First-principles data

rVV10 gives monoclinic SnKFI₂ (space group P2₁/m) (biaxially strained by +1.5% in the (001) plane) a cell volume per atom of 32.5 Å³ per atom.
DFT (r2SCAN) predicts that a tetragonal Rh₄HfY₃(1 1 0) slab (space group P4/mmm) (Rh4HfY3 termination above Rh4HfY3) has a work function φ of 3.64 eV.
PET-MAD-S 1.6 (machine-learned potential) predicts that Hg3Zn3SeTe5 (space group P3m1) has a cell volume per atom of 31.0 Å³ per atom.
DFT (r2SCAN) gives tetragonal Rh₄La₂GeSb₃ (space group P4̄m2) a μ_0M_s of 0.041 T and a spin polarisation at the Fermi level of 14 %.
OFR2 gives cubic GaRuMnNb (space group F4̄3m) a D(E) averaged from about 0.4 eV below to about 0.4 eV above E_F of 0.766 states/eV per atom, a spin polarization near E_F of -76.93 % and a max. atomic spin moment m_s of 1.059 μ_B.
DFT (r2SCAN) gives monoclinic Li₃GeF₇ (space group Cm) a formation energy relative to the convex hull of 72 meV/atom, an atomisation energy per atom of 4.27 eV atom⁻¹ and a mass density of 2.98 g/cm3.
hybrid DFT (HSE06) gives Rb2VI2Cl4 (space group I4/mmm) a calculated minimum direct band gap of 1.45 eV.
DFT (r2SCAN) gives orthorhombic Pd₂LaSi (space group Cmcm) an average La Bader charge of 1.52 e, an average Pd Bader charge of -0.82 e and an average Si Bader charge of 0.12 e.
r2SCAN+U gives yttrium iron garnet (Fe₅Y₃O₁₂) a principal EFG component V_zz at the Y site of 4.03 ×10²¹ V/m², an EFG asymmetry parameter η at the Y site of 0.57, a principal EFG component V_zz at the O site of 3.03 ×10²¹ V/m², an EFG asymmetry parameter η at the O site of 0.72, an O quadrupolar coupling constant C_Q (absolute value) of 1.88 MHz and a position of the highest-frequency peak in the oxygen NQR spectrum of 0.520 MHz.
HSE06+D3(BJ) predicts that orthorhombic ordered TiCl₁.₅Br₁.₅ (space group Amm2) (remark: doubtful: it includes the strain energy of another functional's geometry) has a formation energy of -1.70 eV atom⁻¹.
hybrid DFT (HSE06) predicts that a monoclinic C₂H₅AgN₂O₅(0 1 0) slab (space group P2₁/c) (Ag termination above O, from the bulk band edges) has a surface EA of 1.99 eV.
DFT (r2SCAN) gives Pt6CdSn (space group P4/mmm) an ε″ (interband, 0.5 eV) of 34, an ε″ (interband, 0.75 eV) of 41, an ε″ (interband, 1 eV) of 35, an ε″ (interband, 1.25 eV) of 24, an ε″ (interband, 1.5 eV) of 35 and an ε″ (interband, 2 eV) of 38.
DFT (r2SCAN) predicts that tetragonal Co₂La₂O₃Se₂ (space group I4/mmm) has a nearest-neighbour bond length d(Co–O) of 2.03 Å, a nearest-neighbour bond length d(La–O) of 2.38 Å and a nearest-neighbour bond length d(Co–Se) of 2.67 Å.
DFT (r2SCAN) gives orthorhombic AlAuTa₂ (space group Pmmm) a Fermi-level density of states g(E_F) in the presence of SOC of 0.48 per eV per atom.
DFT (r2SCAN) gives triclinic Sr₂BaGe₃O₉ (space group P1̄) (at T = 300 K) a phonon thermal conductivity of 1.6 W/mK, a lattice contribution to thermal conductivity in the isotopically pure limit of 1.6 W/mK, a phonon thermal conductivity κ_ph in grains of size 100 nm of 1.3 W/mK, a thermal diffusivity due to phonons of 0.76 mm²/s, a volumetric heat capacity at constant volume of 2.07 MJ/(m³ K) and a heat-capacity-weighted anharmonic linewidth-to-frequency ratio in percent of 2.8.
DFT (r2SCAN) gives cubic SnRhV₆ (space group Pm3̄) a maximum integrated spin magnetization within an atomic sphere of 0.49 μ_B.
DFT (r2SCAN) predicts that KGdPdO3 (space group C2/m) has a ratio of bulk to shear moduli (K/G) of 1.81, a speed of sound (longitudinal) of 4.82 km s⁻¹, a shear wave velocity of 2.72 km s⁻¹, an average sound speed v_avg of 3.03 km s⁻¹, a Θ_D of 365 K and a glass limit of κ_lat of 0.94 W/mK.
DFT (r2SCAN) predicts that As_Si–Ge_Si in α-quartz SiO₂ has a binding energy of the complex (As_Si (q = +1) + Ge_Si (q = 0) → (As_Si–Ge_Si) (q = +1), positive = bound) of 0.09 eV.
DFT (r2SCAN) predicts that trigonal BiHgBa (space group P3m1) has a net magnetization of 0.00 μB/atom.
HSE06 + SOC gives B32 InNa an intrinsic electron or hole concentration at room temperature of 4.9e+20 cm⁻³, an intrinsic electron or hole concentration at 600 K of 5.3e+20 cm⁻³ and an intrinsic electron or hole concentration at 900 K of 5.8e+20 cm⁻³.
r2SCAN with HSE06 band edges gives a V_H center in collinsite (Ca₂Mg(PO₄)₂·2H₂O) (most favourable growth environment for this defect, position 2i, (x, y, z) = (0.08, 0.17, 0.68)) an energy of formation for net charge +1 with the electron chemical potential at the VBM of 1.02 eV, an energy of formation for net charge 0 with the electron chemical potential at the VBM of 1.92 eV and an energy of formation for net charge -1 with the electron chemical potential at the VBM of 3.78 eV.
r2SCAN+rVV10 predicts that monoclinic BiPbKSe₃ (space group P2₁/m) has a principal EFG component V_zz at the K site of -1.19 ×10²¹ V/m², an EFG asymmetry parameter η at the K site of 0.01, a K quadrupolar coupling constant C_Q (absolute value) of 1.73 MHz, a position of the highest-frequency peak in the potassium NQR spectrum of 0.864 MHz, a principal EFG component V_zz at the Pb site of -5.54 ×10²¹ V/m² and an EFG asymmetry parameter η at the Pb site of 0.89.
r2SCAN + SOC predicts that MgMnGa (space group P21/m) has a MAE density of 0.25 MJ/m³ and a magnetic anisotropy energy (MAE) of 0.082 meV per magnetic atom.
DFT (r2SCAN) gives orthorhombic RuTh₂B₁₀ (space group Pbam) a L* of 66, an a* value of 4, a CIE b* of -2 and a C* of 4.